r²SCAN run on YMg2Ru (space group Cmcm) finished: formation energy relative to the convex hull = 47 meV/atom, cohesive energy per atom = 3.61 eV per atom, DOS(E_F) = 0.59 per eV per atom, band-structure Sommerfeld coefficient γ_band = 5.60 mJ/(mol K²), crystal density = 4.64 g/cm³
r²SCAN run on half-Heusler TaCoSn finished: entropy of lattice vibrations at 50 K = 6.9 J/(mol K), entropy of lattice vibrations at 100 K = 27.3 J/(mol K), entropy of lattice vibrations at 200 K = 65.4 J/(mol K), entropy of lattice vibrations at 298 K = 92.1 J/(mol K), entropy of lattice vibrations at 600 K = 142.5 J/(mol K), entropy of lattice vibrations at 1000 K = 180.3 J/(mol K)
r2SCAN+rVV10 run on copper indium diselenide (CuInSe2) (space group I-42m, tetragonal) finished: constant-volume heat capacity (Cv, 50 K) = 42.8 J/(mol K), constant-volume heat capacity (Cv, 100 K) = 71.2 J/(mol K), constant-volume heat capacity (Cv, 200 K) = 90.0 J/(mol K), constant-volume heat capacity (Cv, 298 K) = 95.2 J/(mol K), constant-volume heat capacity (Cv, 600 K) = 98.4 J/(mol K), constant-volume heat capacity (Cv, 1000 K) = 99.2 J/(mol K)
r²SCAN run on La3RhGe (space group Pnma, orthorhombic) finished: formation energy relative to the convex hull = 77 meV/atom, cohesive energy per atom = 4.97 eV per atom, DOS(E_F) = 0.84 per eV per atom, band-structure Sommerfeld coefficient γ_band = 9.95 mJ/(mol K²), crystal density = 6.77 g/cm³
PBEsol+DMFT run on SrPdNiGa5 (space group Imm2), +6.75% shear strain between [100] and [001] finished: Sommerfeld coefficient γ = 5.728 mJ/(mol K²)
PBEsol+DMFT run on MnFe4Co4Ni (space group P4mm), -3% uniaxial strain along [110] finished: Sommerfeld coefficient γ = 140.5 mJ/(mol K²)
PBEsol+DMFT at 600 K with a fixed double counting run on CoRh2 (space group Immm, orthorhombic), double counting: fixed, bands: pbesol, kelvin: 600 finished: magnetic-ion character at the poorer band edge in DMFT, set to 0 if gapless or if a wide band determines the gap = 0.00 %, electronic heat capacity coefficient by DMFT = 23.1 mJ/(mol K²)
r²SCAN run on Rh5IrZn6 (space group Cmmm, orthorhombic) finished: formation energy relative to the convex hull = 15 meV/atom, cohesive energy per atom = 3.99 eV per atom, DOS(E_F) = 0.53 per eV per atom, band-structure Sommerfeld coefficient γ_band = 14.9 mJ/(mol K²), crystal density = 11.4 g/cm³, ΔE_f with SOC = -0.390 eV per atom